{"formula": "β-HgS", "sg": "F-43m", "xc": "r²SCAN", "total magnetic moment [μB per formula unit]": 0.00}
{"formula": "MnHgS2", "sg": "P3m1", "xc": "GGA-PBEsol", "remark": "another spin order may be lower", "total magnetic moment [μB per formula unit]": 4.99}